With hybrid DFT (HSE06), we obtain for Ag2MgSiSeTe3 (Cm) a unit-cell volume (16 atoms) of 476.1 Å³ and a volume per atom of 29.76 Å³.

Calculations on InAl3N4 (Cm, No. 8) with PET-MAD-S 1.6 (machine-learned potential) yield a unit-cell volume of 186.0 Å³ and a number of formula units Z of 2.

With r2SCAN+rVV10, we obtain for C11H18F3NO3 (P21/m) a unit-cell volume (72 atoms) of 628.6 Å³.

Calculations on TiNb2NiCu6 (P4mm, No. 99) with DFT (r2SCAN) yield a unit-cell volume (10 atoms) of 132.4 Å³.

Calculations on Ta6MoRh (Cmmm, No. 65) with hybrid DFT (HSE06) yield a unit-cell volume (16 atoms) of 271.2 Å³.

Calculations on Cd4MnS5 (R3m, No. 160) with PET-OMat-S (machine-learned potential) yield a unit-cell volume (hexagonal axes) of 759.3 Å³ and a number of atoms in the cell of 30.

With DFT (r2SCAN), we obtain for rubidium cyanate (Ima2, No. 46) a unit-cell volume of 290.6 Å³, a number of formula units Z of 4 and a volume per atom of 18.16 Å³.

Calculations on Cr2InAs3 (Pmm2) with r2SCAN+rVV10 yield a unit-cell volume (42 atoms) of 842.1 Å³.

Calculations on cubic lanthanum iron oxide (Pm-3m, No. 221) with hybrid DFT (HSE06) yield a unit-cell volume of 60.22 Å³ and a number of atoms in the cell of 5.

Calculations on Ni4GaAs3 (P-6m2, No. 187) with DFT (r2SCAN) yield a unit-cell volume of 111.6 Å³ and a number of formula units Z of 1.

Calculations on SrZnSbF (P4/nmm, No. 129) with DFT (r2SCAN) yield a unit-cell volume of 175.0 Å³ and a number of formula units Z of 2.

Calculations on CsTlInCl3 (C2/m) with r2SCAN+rVV10 yield a unit-cell volume (Z = 4) of 803.5 Å³ and a volume per atom of 33.48 Å³.

Calculations on WMoS4 (Cm, No. 8) with PET-OMAD-S+D3(BJ) (machine-learned potential) yield a unit-cell volume of 195.8 Å³ and a number of formula units Z of 2.

With hybrid DFT (HSE06), we obtain for Mo2PdIr5 (Amm2, No. 38) a unit-cell volume (Z = 2) of 227.6 Å³ and a volume per atom of 14.22 Å³.

With WC, we obtain for ZrV2B6 (P6/mmm, No. 191) a unit-cell volume of 77.28 Å³ and a number of formula units Z of 1.

With DFT (r2SCAN), we obtain for Mg6Zn5Ga (Cmmm, No. 65) a unit-cell volume of 421.9 Å³, a number of atoms in the cell of 24 and a volume per atom of 17.58 Å³.